| formula | symmetry | system | theory | remark | result |
|---|---|---|---|---|---|
| thortveitite (scandium pyrosilicate) | No. 12 | CB electrons | HSE06 with spin–orbit coupling | - | largest ratio of power factor to scattering time at room temperature 5.4 ×10¹⁰ W/(m K² s); largest ratio of power factor to scattering time at 600 K 14 ×10¹⁰ W/(m K² s); largest ratio of power factor to scattering time at 900 K 20 ×10¹⁰ W/(m K² s) |
| YCuS2 | No. 19 | free holes | HSE06 with spin–orbit coupling | - | largest ratio of power factor to scattering time at room temperature 11 ×10¹⁰ W/(m K² s); largest ratio of power factor to scattering time at 600 K 28 ×10¹⁰ W/(m K² s); largest ratio of power factor to scattering time at 900 K 39 ×10¹⁰ W/(m K² s) |
| Ba4Zn3F14 | No. 189 | CB electrons | r²SCAN with spin–orbit coupling | - | largest ratio of power factor to scattering time at room temperature 3.2 ×10¹⁰ W/(m K² s); largest ratio of power factor to scattering time at 600 K 8.6 ×10¹⁰ W/(m K² s); largest ratio of power factor to scattering time at 900 K 15 ×10¹⁰ W/(m K² s) |
| LiBeAs | No. 129 | free holes | HSE06 with spin–orbit coupling | - | largest ratio of power factor to scattering time at room temperature 17 ×10¹⁰ W/(m K² s); largest ratio of power factor to scattering time at 600 K 42 ×10¹⁰ W/(m K² s); largest ratio of power factor to scattering time at 900 K 71 ×10¹⁰ W/(m K² s) |
| barium trisulfide | No. 18 | CB electrons | HSE06 with spin–orbit coupling | - | largest ratio of power factor to scattering time at room temperature 4.6 ×10¹⁰ W/(m K² s); largest ratio of power factor to scattering time at 600 K 13 ×10¹⁰ W/(m K² s); largest ratio of power factor to scattering time at 900 K 26 ×10¹⁰ W/(m K² s) |
| Zn2TeS | No. 8 | CB electrons | HSE06 with spin–orbit coupling | - | maximum power factor divided by relaxation time at 600 K with a Seebeck coefficient magnitude of at least 100 μV/K 4.4 ×10¹⁰ W/(m K² s); maximum power factor divided by relaxation time at 900 K with a Seebeck coefficient magnitude of at least 100 μV/K 9.2 ×10¹⁰ W/(m K² s) |
| monoclinic indium(II) selenide | - | CB electrons | r²SCAN with spin–orbit coupling | - | maximum power factor divided by relaxation time at room temperature with a Seebeck coefficient magnitude of at least 100 μV/K 8.2 ×10¹⁰ W/(m K² s); maximum power factor divided by relaxation time at 600 K with a Seebeck coefficient magnitude of at least 100 μV/K 62 ×10¹⁰ W/(m K² s) |
| Ba2Mg3H10 | C2/m | holes | HSE06 with spin–orbit coupling | - | largest ratio of power factor to scattering time at room temperature 13 ×10¹⁰ W/(m K² s); largest ratio of power factor to scattering time at 600 K 25 ×10¹⁰ W/(m K² s); largest ratio of power factor to scattering time at 900 K 31 ×10¹⁰ W/(m K² s) |
| chalcopyrite CuGaS2 | I-42d | electrons | r²SCAN with spin–orbit coupling | - | maximum power factor divided by relaxation time at 900 K with a Seebeck coefficient magnitude of at least 100 μV/K 8.0 ×10¹⁰ W/(m K² s) |
| BiInS2 | C2/m | electrons | r²SCAN with spin–orbit coupling | The undoped crystal's own electrons and holes change the coefficient by 10 μV/K or more up to 10²⁰ per cm³ at 300 K, up to 10²⁰ at 600 K and up to 10²¹ at 900 K, and the second set's often at heavier doping and lower temperature too. Those values, of which some even have their sign reversed, hang on the overlap, and on giving electrons and holes the same relaxation time. r2SCAN can close a real gap. HSE06 gives these bands no gap | largest ratio of power factor to scattering time at room temperature 8.2 ×10¹⁰ W/(m K² s); largest ratio of power factor to scattering time at 600 K 20 ×10¹⁰ W/(m K² s); largest ratio of power factor to scattering time at 900 K 24 ×10¹⁰ W/(m K² s) |
| molybdic oxide | No. 63 | CB electrons | HSE06 with spin–orbit coupling | - | largest ratio of power factor to scattering time at room temperature 8.4 ×10¹⁰ W/(m K² s); largest ratio of power factor to scattering time at 600 K 22 ×10¹⁰ W/(m K² s); largest ratio of power factor to scattering time at 900 K 38 ×10¹⁰ W/(m K² s) |
| zinc diazide | No. 5 | free holes | r²SCAN with spin–orbit coupling | - | maximum power factor divided by relaxation time at room temperature with a Seebeck coefficient magnitude of at least 100 μV/K 7.1 ×10¹⁰ W/(m K² s) |
| Na3AlAs2 | No. 72 | free holes | r²SCAN with spin–orbit coupling | - | largest ratio of power factor to scattering time at room temperature 23 ×10¹⁰ W/(m K² s); largest ratio of power factor to scattering time at 600 K 40 ×10¹⁰ W/(m K² s); largest ratio of power factor to scattering time at 900 K 44 ×10¹⁰ W/(m K² s) |
| SrGe2O5 | No. 15 | free holes | HSE06 with spin–orbit coupling | - | largest ratio of power factor to scattering time at room temperature 15 ×10¹⁰ W/(m K² s); largest ratio of power factor to scattering time at 600 K 22 ×10¹⁰ W/(m K² s); largest ratio of power factor to scattering time at 900 K 24 ×10¹⁰ W/(m K² s) |
| Sr2CaAsN | No. 74 | CB electrons | r²SCAN with spin–orbit coupling | The undoped crystal's own electrons and holes change the coefficient by 10 μV/K or more up to 10¹⁸ per cm³ at 900 K, and the second set's often at heavier doping and lower temperature too. Those values hang on the gap, and on giving electrons and holes the same relaxation time. r2SCAN usually makes a gap too narrow. HSE06 gives these bands a gap of 1.09 eV | maximum power factor divided by relaxation time at room temperature with a Seebeck coefficient magnitude of at least 100 μV/K 2.1 ×10¹⁰ W/(m K² s); maximum power factor divided by relaxation time at 600 K with a Seebeck coefficient magnitude of at least 100 μV/K 6.0 ×10¹⁰ W/(m K² s); maximum power factor divided by relaxation time at 900 K with a Seebeck coefficient magnitude of at least 100 μV/K 21 ×10¹⁰ W/(m K² s) |
| Ca3(BO3)P | No. 194 | CB electrons | r²SCAN with spin–orbit coupling | - | largest ratio of power factor to scattering time at room temperature 18 ×10¹⁰ W/(m K² s); largest ratio of power factor to scattering time at 600 K 49 ×10¹⁰ W/(m K² s); largest ratio of power factor to scattering time at 900 K 67 ×10¹⁰ W/(m K² s) |
| Li4Pt3Si | No. 155 | free holes | HSE06 with spin–orbit coupling | - | largest ratio of power factor to scattering time at room temperature 0.17 ×10¹⁰ W/(m K² s); largest ratio of power factor to scattering time at 600 K 0.64 ×10¹⁰ W/(m K² s); largest ratio of power factor to scattering time at 900 K 0.64 ×10¹⁰ W/(m K² s) |
| Al4GeO8 | No. 12 | free holes | HSE06 with spin–orbit coupling | The holes are so heavy that they may hop rather than move in bands, which the calculation assumes | largest ratio of power factor to scattering time at room temperature 8.7 ×10¹⁰ W/(m K² s); largest ratio of power factor to scattering time at 600 K 13 ×10¹⁰ W/(m K² s); largest ratio of power factor to scattering time at 900 K 17 ×10¹⁰ W/(m K² s) |
| AgBi2RhO6 | No. 146 | CB electrons | HSE06 with spin–orbit coupling | - | largest ratio of power factor to scattering time at room temperature 13 ×10¹⁰ W/(m K² s); largest ratio of power factor to scattering time at 600 K 32 ×10¹⁰ W/(m K² s); largest ratio of power factor to scattering time at 900 K 45 ×10¹⁰ W/(m K² s) |
| Ba6Te2Se3S | No. 12 | CB electrons | HSE06 with spin–orbit coupling | - | largest ratio of power factor to scattering time at 600 K 28 ×10¹⁰ W/(m K² s); largest ratio of power factor to scattering time at 900 K 48 ×10¹⁰ W/(m K² s) |
| Ba3Sc2O5S | No. 123 | CB electrons | HSE06 with spin–orbit coupling | - | maximum power factor divided by relaxation time at room temperature with a Seebeck coefficient magnitude of at least 100 μV/K 3.6 ×10¹⁰ W/(m K² s) |
| Cu2GaAlS4 | No. 82 | free holes | r²SCAN with spin–orbit coupling | - | largest ratio of power factor to scattering time at room temperature 14 ×10¹⁰ W/(m K² s); largest ratio of power factor to scattering time at 600 K 39 ×10¹⁰ W/(m K² s); largest ratio of power factor to scattering time at 900 K 55 ×10¹⁰ W/(m K² s) |
| BaYCuTe3 | Cmcm | holes | HSE06 with spin–orbit coupling | - | maximum power factor divided by relaxation time at room temperature with a Seebeck coefficient magnitude of at least 100 μV/K 3.2 ×10¹⁰ W/(m K² s) |
| Y2Hf2O5S2 | I4/mmm | holes | r²SCAN with spin–orbit coupling | - | largest ratio of power factor to scattering time at room temperature 7.1 ×10¹⁰ W/(m K² s); largest ratio of power factor to scattering time at 600 K 16 ×10¹⁰ W/(m K² s); largest ratio of power factor to scattering time at 900 K 24 ×10¹⁰ W/(m K² s) |